Ruddlesden–Popper Nd$_{2}$Ti$_{2}$O$_{5}$S$_{2}$, V$_{\mathrm{S}}$ center, in the growth that favours it most
functional: r2SCAN with HSE06 band edges
remark: further charges may be stable
defect formation energy with E$_{F}$ halfway between the VBM and CBM: 0.02 eV

ScInO3 (R-3), In vacancy, in the growth that favours it most
functional: r2SCAN with HSE06 band edges
remark: further charges may be stable
defect formation energy with E$_{F}$ halfway between the VBM and CBM: 3.29 eV

sodium monophosphide (P2$_{1}$2$_{1}$2$_{1}$), S$_{\mathrm{P}}$ center, site 4a at 0.15 0.18 0.12, in the growth that favours it most
functional: r2SCAN with HSE06 band edges
defect formation energy with E$_{F}$ halfway between the VBM and CBM: 1.95 eV

GeAsS (Pnna), P$_{\mathrm{S}}$ center, in the growth that favours it most
functional: r2SCAN+rVV10 with HSE06 band edges
defect formation energy with E$_{F}$ halfway between the VBM and CBM: 0.99 eV

YCuS$_{2}$ (Pnma), F$_{\mathrm{S}}$ center, site 4c at 0.3 0.25 0.26, in the growth that favours it most
functional: r2SCAN with HSE06 band edges
remark: further charges may be stable
defect formation energy with E$_{F}$ halfway between the VBM and CBM: 1.46 eV

NaCaSiO$_{3}$(OH) (P2$_{1}$), La$_{\mathrm{Ca}}$ center, in the growth that favours it most
functional: r2SCAN with HSE06 band edges
remark: further charges may be stable
defect formation energy with E$_{F}$ halfway between the VBM and CBM: 0.99 eV

Ba$_{2}$Ca(BO$_{3}$)$_{2}$ (C2/m), V$_{\mathrm{O}}$ center, site 8j at 0.02 0.28 0.27, in the growth that favours it most
functional: r2SCAN with HSE06 band edges
defect formation energy with E$_{F}$ halfway between the VBM and CBM: 1.09 eV

Sr$_{2}$ZnSbP (P2$_{1}$/m), H$_{\mathrm{i}}$ center, in the growth that favours it most
functional: r2SCAN+rVV10 with HSE06 band edges
defect formation energy with E$_{F}$ halfway between the VBM and CBM: 0.67 eV

As$_{2}$SO$_{6}$ (P2$_{1}$2$_{1}$2), V$_{\mathrm{As}}$ center, in the growth that favours it most
functional: r2SCAN+rVV10 with HSE06 band edges
remark: further charges may be stable
defect formation energy with E$_{F}$ halfway between the VBM and CBM: 1.37 eV

MgAs2 (I4122), Ge on As's site, in the growth that favours it most
functional: r2SCAN with HSE06 band edges
defect formation energy with E$_{F}$ halfway between the VBM and CBM: 1.35 eV

Ag$_{2}$BeSiS$_{4}$ (I$\bar{4}$), S$_{\mathrm{Si}}$ center, in the growth that favours it most
functional: r2SCAN with HSE06 band edges
defect formation energy with E$_{F}$ halfway between the VBM and CBM: 2.43 eV

FeAs4 (C2221), Te on As's site, site 8c at 0.18 0.19 0.62, in the growth that favours it most
functional: r2SCAN with HSE06 band edges
defect formation energy with E$_{F}$ halfway between the VBM and CBM: 0.47 eV

InAsSe (Pnma), As vacancy, in the growth that favours it most
functional: r2SCAN+rVV10 with HSE06 band edges
defect formation energy with E$_{F}$ halfway between the VBM and CBM: 0.87 eV

cubic indium zinc sulfide (Fd$\bar{3}$m), Zn$_{\mathrm{In}}$ center, in the growth that favours it most
functional: r2SCAN with HSE06 band edges
defect formation energy with E$_{F}$ halfway between the VBM and CBM: 1.07 eV

antifluorite dicalcium germanide, V$_{\mathrm{Ca}}$ center, in the growth that favours it most
functional: r2SCAN with HSE06 band edges
remark: further charges may be stable
defect formation energy with E$_{F}$ halfway between the VBM and CBM: 2.59 eV

potassium tellurite (P$\bar{3}$), Te$_{\mathrm{K}}$ center, site 1b at 0 0 0.5, in the growth that favours it most
functional: r2SCAN with HSE06 band edges
defect formation energy with E$_{F}$ halfway between the VBM and CBM: 2.11 eV